## MgGeAsP (I212121, no. 24)
HSE results
remark: doubtful: it includes the strain energy of another functional's geometry
energy of mixing from MgGeP2 and MgGeAs2 in the I-42d structure: 4.925 meV/atom